Calculated properties

| Compound | Symmetry | Case | Theory | Remark | Static permittivity | lab value |
|---|---|---|---|---|---|---|
| TiSiS4 | I41/amd | - | DFT-PBEsol | doubtful | 22 | - |
| CuGaCl4 | I-4 | +1% biaxial strain in the (001) plane | DFT-PBEsol | - | 5 | - |
| beryllium indium aluminum selenide BeInAlSe4 | I-4 | - | DFT-PBEsol | - | 10 | - |
| NaO2Cl | C2/c | +0.5% uniaxial strain along [001] | DFT-PBEsol | - | 5 | - |
| cerium zirconium oxide Ce2ZrO6 | P-3m1 | - | DFT-PBEsol | - | 45 | - |
| NaInSTe | Cc | - | DFT-r2SCAN | - | 9 | - |
| K3VO4 | I-42m | -1% biaxial strain in the (001) plane | DFT-PBEsol | - | 6 | - |
| lanthanum hafnium oxide (La2Hf2O7) | P21 | - | DFT-r2SCAN | - | 30 | La2Hf2O7 (pyrochlore, Fd-3m): static permittivity = 22 (298 K, approximate, 25 nm epitaxial film on Si(001), high frequency, C-V accumulation capacitance) |